DFT results

[r2SCAN] La2(CN2)3 [C2/m]: smallest commensurate supercell area on Si(111) with at most 2% strain = 154 Å², misfit strain for the best simple lattice match to Si(111) = 4.8 %